crystal	symmetry	theory	remark	energy to give off solid Se [eV per Se atom]
TlIn3Al4Se8	P-1	r2SCAN+rVV10	the crystal is unstable	1.63